Compound, Space group, Theory, Result
Sc2ZnF8, C2/m, r²SCAN, electron density of states mass 5.2 m_e; effective density of conduction states at 300 K 2.9e+20 per cm³; distance to the next conduction band 0.22 eV; hole mass 5.8 m_e; hole density of states mass 9.2 m_e; effective density of valence states at 300 K 7e+20 per cm³
Mg2HF3, Amm2, r²SCAN, electron density of states mass 0.76 m_e; effective density of conduction states at 300 K 1.7e+19 per cm³; distance to the next conduction band 3.85 eV; hole mass 1.7 m_e; hole density of states mass 2.1 m_e; effective density of valence states at 300 K 7.9e+19 per cm³
AuCrS2, R-3m, r²SCAN, electron density of states mass 2.1 m_e; effective density of conduction states at 300 K 7.7e+19 per cm³; distance to the next conduction band of its spin 0.54 eV; hole mass 0.68 m_e; hole density of states mass 1.1 m_e; effective density of valence states at 300 K 3e+19 per cm³
AcLaTl2Se4, P2/m, r2SCAN+rVV10, electron density of states mass 1.3 m_e; effective density of conduction states at 300 K 3.8e+19 per cm³; distance to the next conduction band 0.08 eV; hole mass 0.37 m_e; hole density of states mass 0.36 m_e; effective density of valence states at 300 K 5.5e+18 per cm³
K2CdSb(SH)S3, P-1, r2SCAN+rVV10, electron density of states mass 2.5 m_e; effective density of conduction states at 300 K 1e+20 per cm³; distance to the next conduction band 0.10 eV; hole mass 2.7 m_e; hole density of states mass 5.4 m_e; effective density of valence states at 300 K 3.1e+20 per cm³
FeYSr2O5, Cmc21, r2SCAN+U, electron density of states mass 25 m_e; effective density of conduction states at 300 K 3.2e+21 per cm³; distance to the next conduction band of its spin 0.00 eV; hole mass 3.2 m_e; hole density of states mass 3.6 m_e; effective density of valence states at 300 K 1.7e+20 per cm³
AuSr2P, P21/m, r2SCAN+rVV10, electron density of states mass 0.91 m_e; effective density of conduction states at 300 K 2.2e+19 per cm³; distance to the next conduction band 0.33 eV; hole mass 0.90 m_e; hole density of states mass 1.4 m_e; effective density of valence states at 300 K 4.4e+19 per cm³
AuCs4I3, Cmmm, r2SCAN+rVV10, electron density of states mass 2.8 m_e; effective density of conduction states at 300 K 1.2e+20 per cm³; distance to the next conduction band 0.29 eV; hole mass 5.6 m_e; hole density of states mass 6.9 m_e; effective density of valence states at 300 K 4.5e+20 per cm³